DFT results

Sr₂YGaCr₂O₇ [Ima2] by r2SCAN+U => electron effective mass 0.57 m_e
InTiF₅ [Immm] by r2SCAN+U (remark: has imaginary modes) => most imaginary phonon frequency -66 cm-1, highest phonon frequency 734 cm-1, highest longitudinal phonon frequency at gamma 734 cm-1